Zn2SnSiP4 (space group I-4, tetragonal), element: Si by r2SCAN, harmonic, at constant volume => harmonic heat capacity at 298 K by r2SCAN 172.8 J/(mol K)
Au3SnSb2 (space group I4/mmm, tetragonal) by r2SCAN meta-GGA => energy above hull 18 meV/atom, cohesive energy 3.16 eV/atom, states at Fermi level 0.34 per eV per atom, unenhanced Sommerfeld coefficient 4.86 mJ/(mol K²), density 11.31 g/cm³, formation energy with spin-orbit coupling -0.056 eV/atom
amorphous Hf51Al20Y15La14 oxide by r2SCAN+rVV10 (remark: a learned potential made the glass) => vibrational entropy at 300 K 2.42 k_B per atom, zero-point energy 68.1 meV/atom
Ca4Ir3 (space group C2/c, monoclinic) by r2SCAN meta-GGA => energy above hull 0.0 meV/atom, cohesive energy 4.66 eV/atom, states at Fermi level 0.50 per eV per atom, unenhanced Sommerfeld coefficient 8.26 mJ/(mol K²), density 7.03 g/cm³, formation energy with spin-orbit coupling -0.412 eV/atom
Sr2CuO3 (space group Immm, orthorhombic), +3% (100) biaxial strain by PBEsol+DMFT => electronic heat capacity coefficient γ 2.682 mJ/(mol K²)
Am2AuP2O (space group C2/m, monoclinic) by r2SCAN meta-GGA => cohesive energy 4.52 eV/atom, states at Fermi level 0.67 per eV per atom, unenhanced Sommerfeld coefficient 9.54 mJ/(mol K²), density 10.66 g/cm³, formation energy with spin-orbit coupling -1.629 eV/atom
Ti6C (space group P-31m, trigonal), fixed Hf6C cell by PBEsol+DMFT => electronic heat capacity coefficient γ 22.785 mJ/(mol K²)
Ca5Ni2Sb (space group I4/mcm, tetragonal) by r2SCAN, harmonic => ratio of the lowest phonon gap's upper edge to its lower (1 if there is no gap) by r2SCAN 1, zero-point energy by r2SCAN 24.7 meV per atom, vibrational entropy at 298 K by r2SCAN 308.8 J/(mol K)
HfWTi2O8 (space group Cmmm) by PBEsol+DMFT => electronic heat capacity coefficient γ 22.86 mJ/(mol K²)
Zr3O3N2 (space group P-1) by r2SCAN, harmonic => ratio of the lowest phonon gap's upper edge to its lower (1 if there is no gap) by r2SCAN 1, zero-point energy by r2SCAN 68.7 meV per atom, vibrational entropy at 298 K by r2SCAN 150.4 J/(mol K)
Cu3Sn with Zn on 12 of 30 Cu sites by r2SCAN meta-GGA (remark: it fails the test of stability) => volume change on forming from the elements -2.74 %, heat of formation 0.0349 eV/atom, energy above competing phases 0.12 eV/atom
LaCoRuGa2 (space group I-4m2, tetragonal) by r2SCAN meta-GGA => energy above hull 112 meV/atom, cohesive energy 4.53 eV/atom, states at Fermi level 0.32 per eV per atom, unenhanced Sommerfeld coefficient 3.70 mJ/(mol K²), density 8.01 g/cm³
BaRu2Ge2 (space group Fddd, orthorhombic) by PBEsol+DMFT => electronic heat capacity coefficient γ 3.930 mJ/(mol K²)
Rh4Zn3Ge (space group I4/mmm, tetragonal) by r2SCAN meta-GGA => energy above hull 8 meV/atom, cohesive energy 4.31 eV/atom, states at Fermi level 0.28 per eV per atom, unenhanced Sommerfeld coefficient 5.28 mJ/(mol K²), density 10.6 g/cm³
NbAgCo3Ni (space group R3m), +1.5% biaxial strain in the (0001) plane, other dimensions held by PBEsol+DMFT => electronic heat capacity coefficient γ 46.410 mJ/(mol K²)
Mn2ZnC (space group P63/mmc, hexagonal) by r2SCAN meta-GGA => energy above hull 20 meV/atom, cohesive energy 3.97 eV/atom, states at Fermi level 0.35 per eV per atom, unenhanced Sommerfeld coefficient 3.36 mJ/(mol K²), density 6.80 g/cm³
amorphous Hf0.59Al0.41O0.735N0.706 by r2SCAN+rVV10 (remark: a learned potential made the glass) => vibrational entropy at 300 K 2.13 k_B per atom, zero-point energy 76.9 meV/atom
Hf4Fe2Ga5 (space group P2/m, monoclinic) by r2SCAN meta-GGA => energy above hull 133 meV/atom, cohesive energy 4.80 eV/atom, states at Fermi level 0.49 per eV per atom, unenhanced Sommerfeld coefficient 12.8 mJ/(mol K²), density 10.39 g/cm³, formation energy with spin-orbit coupling -0.351 eV/atom
Ni2BeSi2 (space group P-3m1), double counting: fixed, bands: pbesol, kelvin: 600 by PBEsol+DMFT at 600 K with a fixed double counting => magnetic ions' share of the states at the poorer edge of the gap by DMFT, taken as 0 if there is no gap or a wide band sets it 0.00 %, electronic heat capacity coefficient by DMFT 2.5 mJ/(mol K²)
Co2AgS4 (space group Fd-3m, cubic), pressurized to 5 GPa by PBEsol+DMFT => electronic heat capacity coefficient γ 10.556 mJ/(mol K²)
Ru5Co2 (space group R-3m, rhombohedral), (11-20) surface plane, slab thickness = 4.0 Å by PBEsol+DMFT => electronic heat capacity coefficient γ 65.142 mJ/(mol K²)
Ta5Sb4 (space group I4/m) by r2SCAN meta-GGA => energy above hull 0.0 meV/atom, cohesive energy 5.76 eV/atom, states at Fermi level 0.39 per eV per atom, unenhanced Sommerfeld coefficient 8.37 mJ/(mol K²), density 12.19 g/cm³, formation energy with spin-orbit coupling -0.215 eV/atom
MnNiIrAl (space group F-43m, cubic) by r2SCAN meta-GGA => energy above hull 12 meV/atom, cohesive energy 5.30 eV/atom, states at Fermi level 0.23 per eV per atom, unenhanced Sommerfeld coefficient 2.20 mJ/(mol K²), density 10.57 g/cm³, formation energy with spin-orbit coupling -0.642 eV/atom
Ag2CdSiTe3S (space group Cm, monoclinic) by r2SCAN+rVV10 => vibrational entropy (50 K) 76.8 J/(mol K), vibrational entropy (100 K) 158.4 J/(mol K), vibrational entropy (200 K) 270.4 J/(mol K), vibrational entropy (298 K) 343.2 J/(mol K), vibrational entropy (600 K) 478.4 J/(mol K), vibrational entropy (1000 K) 579.2 J/(mol K)
Pd2HfSb (space group P4/mmm, tetragonal) by r2SCAN meta-GGA => energy above hull 155 meV/atom, cohesive energy 4.90 eV/atom, states at Fermi level 0.30 per eV per atom, unenhanced Sommerfeld coefficient 2.80 mJ/(mol K²), density 11.43 g/cm³, formation energy with spin-orbit coupling -0.619 eV/atom
NaCl-type SnSe by GGA-PBEsol => mean linear thermal expansion coefficient at 300 K 22.97 10⁻⁶/K, mean Grüneisen parameter at 300 K 2.459, heat capacity at constant pressure at 300 K 51.52 J/(mol K), entropy at 298.15 K 94.80 J/(mol K) [experimental value: SnSe (Pnma): standard entropy = 88.7 J/(mol K) (298 K); SnSe (α, Pnma): heat capacity = 51.91 J/(mol K) (298.15 K)]
GaBi (space group Fm-3m, cubic) by r2SCAN+rVV10 => energy above hull 135 meV/atom, cohesive energy 2.65 eV/atom, states at Fermi level 0.53 per eV per atom, unenhanced Sommerfeld coefficient 2.50 mJ/(mol K²), density 9.02 g/cm³, formation energy with spin-orbit coupling 0.109 eV/atom
MnAl2 (space group Fddd, orthorhombic) by PBEsol+DMFT => electronic heat capacity coefficient γ 31.02 mJ/(mol K²)
VSn2Pt2S10 (space group P-3m1, trigonal) by PBEsol+DMFT => electronic heat capacity coefficient γ 49.48 mJ/(mol K²)
SrMg3Pd2 (space group P6/mmm, hexagonal) by r2SCAN meta-GGA => energy above hull 10 meV/atom, cohesive energy 3.05 eV/atom, states at Fermi level 0.50 per eV per atom, unenhanced Sommerfeld coefficient 7.02 mJ/(mol K²), density 4.71 g/cm³
ZrTiCo2 (space group P4/mmm, tetragonal), P4/mmm chemical order, 67% hetero-pairs by PBEsol+DMFT => electronic heat capacity coefficient γ 20.896 mJ/(mol K²)
Ca2Mg2Cu (space group Ibam, orthorhombic) by r2SCAN meta-GGA => energy above hull 62 meV/atom, cohesive energy 2.36 eV/atom, states at Fermi level 0.64 per eV per atom, unenhanced Sommerfeld coefficient 7.60 mJ/(mol K²), density 2.39 g/cm³